First-principles data

With GGA-PBEsol, we obtain for LiIrS₂ [P3̄m1] a compression modulus of 80 GPa.
Calculations on ScZrNi₄Al₂ [P6̄m2] with r²SCAN yield a compression modulus of 143 GPa.
Calculations on hexagonal CsMnF₃ [P6₃/mmc] with r2SCAN+U yield a compression modulus of 56 GPa.
With r²SCAN, we obtain for CdBeS2 [Pna21] a compression modulus of 76 GPa.
With r²SCAN, we obtain for CoAl₅ [I4/mcm] a compression modulus of 110 GPa.
Calculations on LaTiNi₂ [Amm2] with GGA-PBEsol yield a compression modulus of 77 GPa.
With r²SCAN, we obtain for K2Zn(CN)4 [Fd-3m] a compression modulus of 19 GPa.
Calculations on CoPO₄ [Cc] with r2SCAN+U yield a compression modulus of 20 GPa.